{"compound": "Na₃AcSb₂Se₆", "space_group": "C2/m", "method": "r2SCAN+rVV10", "ΔHf [eV atom⁻¹]": -1.15}
{"compound": "NiWS₄", "space_group": "P2/c", "method": "r2SCAN", "ΔHf [eV atom⁻¹]": -0.42}
{"compound": "Fr2KYAt6", "space_group": "Fm-3m", "method": "r2SCAN+rVV10", "ΔHf [eV atom⁻¹]": -1.44}
{"compound": "Y₂BiO₂", "space_group": "I4/mmm", "method": "MACE-MPA-0 (machine-learned potential)", "ΔHf [eV atom⁻¹]": -2.77}
{"compound": "SrCo₂P₂", "space_group": "P3₂21", "method": "PBEsol", "ΔHf [eV atom⁻¹]": -0.84}
{"compound": "Bi₄As₂Se₃", "space_group": "P3̄m1", "method": "LDA", "remark": "doubtful: it includes the strain energy of another functional's geometry", "ΔHf [eV atom⁻¹]": -0.18}
{"compound": "Hf₄V", "space_group": "C2/m", "method": "PBEsol", "ΔHf [eV atom⁻¹]": 0.14}
{"compound": "CoMn₂TiO₆", "space_group": "R3", "method": "PBEsol", "ΔHf [eV atom⁻¹]": -1.91}
{"compound": "NbMoAl", "space_group": "Imma", "method": "LDA", "remark": "doubtful: it includes the strain energy of another functional's geometry", "ΔHf [eV atom⁻¹]": -0.13}
{"compound": "Pa2Pu3ZrN6", "space_group": "C2/m", "method": "r2SCAN", "ΔHf [eV atom⁻¹]": -1.77}
{"compound": "La₄RuZn", "space_group": "C2/c", "method": "r2SCAN", "ΔHf [eV atom⁻¹]": -0.21}
{"compound": "Rb₂NaTl₃I₆", "space_group": "C2/m", "method": "r2SCAN+rVV10", "ΔHf [eV atom⁻¹]": -1.15}
{"compound": "Nb₃Ru₃Ge₂Si", "space_group": "P31m", "method": "r2SCAN", "ΔHf [eV atom⁻¹]": -0.56}
{"compound": "KZnInP₂", "space_group": "C2/m", "method": "r2SCAN+rVV10", "ΔHf [eV atom⁻¹]": -0.43}
{"compound": "V₄MoMn", "space_group": "P4/mmm", "method": "r2SCAN", "ΔHf [eV atom⁻¹]": -0.10}
{"compound": "IrAlGe", "space_group": "P4mm", "method": "r2SCAN", "ΔHf [eV atom⁻¹]": -0.42}
{"compound": "Zr₅Co₄Ni", "space_group": "P4/mmm", "method": "r2SCAN", "ΔHf [eV atom⁻¹]": -0.31}
{"compound": "BaCe₂CuS₅", "space_group": "I4/mcm", "method": "r2SCAN", "ΔHf [eV atom⁻¹]": -2.02}
{"compound": "MoSi₂C₃", "space_group": "I4̄m2", "method": "PBEsol", "ΔHf [eV atom⁻¹]": 0.22}
{"compound": "K2MoOBr5", "space_group": "I4mm", "method": "mBEEF", "ΔHf [eV atom⁻¹]": -1.53}
{"compound": "Cs4IrO5", "space_group": "I4", "method": "r2SCAN", "ΔHf [eV atom⁻¹]": -1.29}
{"compound": "CrSO₆", "space_group": "P4/mmm", "method": "PBEsol", "remark": "doubtful", "ΔHf [eV atom⁻¹]": -0.73}
{"compound": "LiMgGaO₃", "space_group": "Imm2", "method": "MACE-MPA-0+D3(BJ) (machine-learned potential)", "ΔHf [eV atom⁻¹]": -2.45}
{"compound": "Mg₇Bi", "space_group": "P6̄m2", "method": "r2SCAN", "ΔHf [eV atom⁻¹]": -0.03}